Simulation summary

[r2SCAN+U] cubic double perovskite Sr2MnMoO6 (#225): volumetric mass density = 5.41 g/cc, energy relative to competing phases = 27 meV/atom [experiment: density = 5.516 g/cm³ ((NH4)3FeF6 type, X-ray density)]